First-principles data

tetragonal Mn₂FeZnC (P4/mmm); r2SCAN meta-GGA; rigidity modulus: 75.4 GPa; modulus of elasticity: 190 GPa; Poisson coefficient: 0.26; ρ_calc: 6.75 g/cm³; bulk modulus of elasticity: 134 GPa; universal elastic anisotropy index: 0.36
tetragonal CuGaSiSe₄ (I-4); r2SCAN meta-GGA (remark: signs depend on the cell's orientation); nonlinear optical coefficient d14: 32.1 pm/V; nonlinear optical coefficient d31: 31.2 pm/V
YB2C2 (I4/mcm); r2SCAN meta-GGA; wavelength of the dip in reflectivity: 560 nm; reflectance R(λ_dip): 21 %
trigonal AcAlPuO₆ (P312); r²SCAN+U; energy above hull (E_hull): 124 meV per atom; ρ_calc: 7.57 g/cm³
orthorhombic Pt₃GeBi₂ (Cmcm); r2SCAN meta-GGA; volume-specific absorption cross-section σ_abs/V of a small sphere in H₂O (400–700 nm): 17 μm²/μm³; volume-specific absorption cross-section σ_abs/V of a small sphere in H₂O (700–1350 nm): 3.1 μm²/μm³
KLuS2 (P63/mmc); r²SCAN+rVV10; conduction-band density-of-states effective mass: 1.3 m_0; effective density of states for electrons at T = 300 K: 3.8e+19 cm^-3; energy separation between the two lowest conduction bands: 0.30 eV; effective mass of holes: 0.91 m_0; mh* (DOS): 2.7 m_0; NV (300 K): 1.1e+20 cm^-3
monoclinic BiRuTe (P2₁/c); r²SCAN shifted to the HSE06 gap + spin-orbit coupling; calculated absorption edge offset above Eg: 0.12 eV; direct absorption onset at α = 10 μm⁻¹: 1.26 eV; α_dir(589 nm): 42 per μm; limiting efficiency of a 0.5-micrometre-thick solar cell based on the direct absorption spectrum: 23.6 %
perovskite CaSnO₃, start: r²SCAN; G0W0 from r²SCAN; G0W0-corrected r2SCAN minimum direct band gap: 4.88 eV; Eg,dir − Eg (G0W0 on r2SCAN): 0.11 eV
LaPtSb (F-43m); r²SCAN+rVV10; elastic constant C11: 168 GPa; elastic constant C12: 59.7 GPa; elastic constant C44: 20.0 GPa
tetragonal TiRuRh₂ (P4/mmm); r2SCAN meta-GGA; reflectivity at 450 nm: 68 %; reflectivity at 550 nm: 66 %; reflectivity at 633 nm: 64 %; reflectivity at 650 nm: 63 %
Ga3PN2 (Cmc21), on the lattice of Ga3AsN2; r2SCAN meta-GGA; lowest zone-center optical phonon frequency (negative if imaginary): 117.0 cm⁻¹
Hf3O4 (P-1); r2SCAN meta-GGA; magnetic moment: 0.00 μB/atom
amorphous C₆₉H₃₁ (1.988 g/cc); r²SCAN+rVV10 (remark: a learned potential made the glass; this method failed its lab check; its conductivities tend to be low); Allen–Feldman (AF) thermal conductivity at T = 300 K: 1.29 W m-1 K-1; thermal diffusivity (300 K): 0.718 mm²/s
rhombohedral Sr₃ZnPtO₆ (R-3c), Li substitutional on Sr; r²SCAN with HSE06 band edges (remark: further charges may be stable); zero-phonon line (ZPL) for electron capture at q = 0: 3.61 eV; relaxation energy E_rel (electron capture, initial charge 0): 0.69 eV; ⟨ħω⟩ (e⁻ capture, initial q = 0): 64 meV; Huang–Rhys factor S (lower bound, electron capture, q = 0): 10.7; classical nonradiative multiphonon (NMP) barrier for electron capture in charge state 0: 3.09 eV; luminescence peak if a centre of charge 0 captures an electron radiatively: 2.92 eV
MgCdZn2S4 (I-42m); r2SCAN meta-GGA; minimum zinc–sulfur bond distance d_min: 2.35 Å; minimum magnesium–sulfur bond distance d_min: 2.43 Å; minimum cadmium–sulfur bond distance d_min: 2.53 Å
orthorhombic AgSbS (Pmn2₁); HSE06 hybrid DFT; lowest zone-center optical phonon frequency (negative if imaginary): 33.28 cm⁻¹
triclinic In₃UI₇ (P1); r²SCAN+U; volume per atom: 44.6 Å³ per atom
CoMn2VO6 (R3); r2SCAN meta-GGA (remark: doubtful: it includes the strain energy of another functional's geometry); E_f: -2.02 eV per atom
tetragonal Sc₅Mg₂Cu₂Ag (P4/mbm); r2SCAN meta-GGA; E_f: -0.13 eV per atom
W3Se2Te4 (P-6m2), neutral Te vacancy (site 1 of 2), 36-atom cell; r²SCAN+rVV10; calculated largest spacing between adjacent energy levels near the Fermi level: 0.250 eV; calculated E_LUMO − E_HOMO: 0.250 eV
sulvanite-type Cu₃VSe₄; r²SCAN shifted to the HSE06 gap; α_dir(589 nm): 0.098 per μm; limiting efficiency of a 0.5-micrometre-thick solar cell based on the direct absorption spectrum: 13.6 %
quartz-type BPO₄; r²SCAN+rVV10; ρ_calc: 3.11 g/cm³; energy above the convex hull of competing phases: 19 meV per atom; cohesive energy of the solid: 6.01 eV per atom [expt.: density = 3.069 g/cm³ (quartz type, X-ray density)]
monoclinic ScHf₅C₆ (010) (C2/m), d_slab = 9.8 Å; HSE12s; density of states within about 0.2 eV of the Fermi energy: 0.294 states/eV per atom
orthorhombic ScRu₄Ga₃ (Pmmm); r2SCAN meta-GGA; wavelength of the dip in reflectivity: 590 nm; reflectance R(λ_dip): 35 %
monoclinic Sc₂Nb₃Si₄ (P2₁/c); r2SCAN meta-GGA; imaginary part of the interband dielectric function at 3 eV: 14; imaginary part of the interband dielectric function at 5 eV: 9.5
tetragonal Mg₃₀CdZnO₃₂ (P4/mmm); r2SCAN meta-GGA; Mg RMS displacement per axis at 0 K: 0.047 Å; Cd RMS displacement per axis at 0 K: 0.032 Å; Zn RMS displacement per axis at 0 K: 0.039 Å; O RMS displacement per axis at 0 K: 0.051 Å
GaSb, pair made of a Si substitutional on Sb and a H interstitial; HSE06 hybrid DFT; net spin moment at charge 0: 0 μ_B
orthorhombic NaAlI₄ (Pnma); HSE06 hybrid DFT; optical permittivity ε_opt: 3.35; RI: 1.83; optical anisotropy Δn: 0.017; sub-bandgap reflectance: 0.086; electronic polarizability: 24.9 Å³ per formula unit
BaGeO2 (Cmcm), gap: HSE06, wavelength: 589, thickness: 500; r²SCAN with independent particles and HSE06's gap, where absorption reaches 1 per μm (remark: by direct transitions alone, 0.03 eV above the indirect gap); optical absorption edge taken at α = 1 μm⁻¹: 1.34 eV
tetragonal MnFeSn₄ (112) (I422); r2SCAN meta-GGA; work function Φ: 4.25 eV
YH2IO6 (P21/c); r²SCAN+rVV10; volume per atom: 11.4 Å³ per atom
Er₃Si₅ deposited on Si(100), with N segregation; r2SCAN meta-GGA; interfacial energy γ: 0.53 J/m^2